## trigonal yttrium aluminum oxide YAlO3 (space group P3m1, No. 156)
SevenNet-l3i5 (machine-learned potential) results
cell volume (5 atoms): 63.06 Å³
volume per atom: 12.61 Å³

## tetragonal CuSbOS (space group P4/nmm, No. 129)
r²SCAN results
cell volume (8 atoms): 121.3 Å³

## AcRh (space group Pm-3m)
PBE results
cell volume: 51.38 Å³
number of formula units Z: 1

## monoclinic intermetallic LaFeAl (space group C2/m, No. 12)
r²SCAN results
cell volume (12 atoms): 262.2 Å³
volume per atom: 21.85 Å³

## trigonal strontium lanthanum copper antimonide SrLaCu2Sb2 (space group P-3m1, No. 164)
LDA results
cell volume (6 atoms): 143.6 Å³

## tetragonal barium aluminum oxide BaAl2O4 (space group I-4, No. 82)
r²SCAN results
cell volume: 223.3 Å³
number of atoms in the cell: 14
volume per atom: 15.95 Å³

## cubic ReTeSe (space group F-43m, No. 216)
r²SCAN+rVV10 results
cell volume (Z = 16): 1071 Å³
volume per atom: 22.31 Å³

## tetragonal Ba3Lu2O5S (space group P4/mmm, No. 123)
r²SCAN results
cell volume: 211.5 Å³
number of atoms in the cell: 11

## trigonal LiLaPo2 (space group P3m1, No. 156)
r²SCAN+rVV10 results
cell volume: 146.5 Å³
number of formula units Z: 1

## hexagonal lanthanum zinc aluminum sulfide La3ZnAlS7 (space group P63, No. 173)
r²SCAN+rVV10 results
cell volume: 550.6 Å³
number of atoms in the cell: 24

## trigonal W3ZrS7Te (space group P3m1, No. 156)
r²SCAN+D3(BJ) results
cell volume: 237.3 Å³
number of formula units Z: 1

## Ir2Pd2Co3NiSi4 (space group Fmm2)
PBEsol results
cell volume (48 atoms): 586.3 Å³

## tetragonal manganese iron nitride MnFe3N4 (space group I-42m, No. 121)
r²SCAN results
cell volume: 173.9 Å³
number of atoms in the cell: 16

## tetragonal intermetallic ZrRh2Li (space group P4/mmm, No. 123)
TM results
cell volume: 59.36 Å³
number of formula units Z: 1

## monoclinic hafnium titanium oxide HfTiO4 (space group P2/c, No. 13)
PBE results
cell volume (12 atoms): 136.6 Å³

## D022 ZrAl3
PBEsol results
cell volume: 138.3 Å³
number of formula units Z: 2

## tetragonal silver gallium indium sulfide Ag2GaInS4 (space group I-4, No. 82)
PBEsol results
cell volume: 357.7 Å³
number of formula units Z: 2

## tetragonal intermetallic V2Al3 (space group P4/m, No. 83)
MS-B86bl results
cell volume (10 atoms): 144.9 Å³
volume per atom: 14.49 Å³

## rhombohedral potassium lanthanum telluride KLaTe2 (space group R-3m, No. 166)
LDA results
cell volume (hexagonal axes): 431.4 Å³
number of formula units Z: 3

## Magnéli phase Ti4O7
optB88-vdW results
cell volume (Z = 2): 233.9 Å³

## rhombohedral scandium barium tin oxide Sc2BaSnO6 (space group R3, No. 146)
PBEsol results
cell volume (hexagonal axes, Z = 3): 396.5 Å³

## trigonal intermetallic Ir2Co3Ag (space group P3m1, No. 156)
OFR2 results
cell volume: 78.04 Å³
number of formula units Z: 1
volume per atom: 13.01 Å³

## monoclinic AgAlSO5 (space group C2/c, No. 15)
r²SCAN-L results
cell volume (32 atoms): 356.5 Å³
volume per atom: 11.14 Å³

## tetragonal intermetallic Hf3ZrZn4 (space group P4/mmm, No. 123)
r²SCAN results
cell volume (8 atoms): 142.4 Å³
volume per atom: 17.80 Å³

## TlIO4 (space group I41/a)
PBEsol results
cell volume (24 atoms): 432.6 Å³
volume per atom: 18.02 Å³

## rhombohedral Bi3ScSe3Te3 (space group R3m, No. 160)
optPBE-vdW results
cell volume (hexagonal axes): 967.1 Å³
number of atoms in the cell: 30
volume per atom: 32.24 Å³

## orthorhombic MgSnSiO5 (space group Amm2, No. 38)
r²SCAN+SOC results
cell volume: 355.3 Å³
number of formula units Z: 4

## hexagonal intermetallic Zr3Ir2RhIn3 (space group P-62m, No. 189)
PBEsol results
cell volume: 165.3 Å³
number of formula units Z: 1
volume per atom: 18.37 Å³

## rhombohedral LiScSeTe (space group R3m, No. 160)
PET-OMat-S+D3(BJ) (machine-learned potential) results
cell volume (hexagonal axes): 330.7 Å³
number of atoms in the cell: 12

## LaPtCuGa (space group R3m)
r²SCAN+rVV10 results
cell volume (hexagonal axes, 12 atoms): 241.8 Å³

## hexagonal intermetallic Ni5CuZn3 (space group P-62m, No. 189)
r²SCAN results
cell volume: 102.8 Å³
number of atoms in the cell: 9

## tetragonal gallium aluminum phosphide GaAl2P3 (space group I-4m2, No. 119)
r²SCAN results
cell volume: 244.9 Å³
number of formula units Z: 2